DFT results

With DFT-r2SCAN, we obtain for orthorhombic Fe6BC (Pmc21) a unit-cell volume (Z = 2) of 155.7 Å³. Calculations on tetragonal Ga2AgAsTe2 (I-4m2) with DFT-HSE06 yield a unit cell volume of 336.6 Å³, a number of formula units Z of 2 and a volume per atom of 28.05 Å³. With r2SCAN+rVV10, we obtain for C12H8MnN2Se3Sn (P-1) a unit cell volume of 761.4 Å³ and a number of atoms in the cell of 54. Calculations on orthorhombic ZrSiSb2 (Amm2) with DFT-PBEsol yield a volume of the unit cell (8 atoms) of 172.8 Å³ and a volume per atom of 21.60 Å³.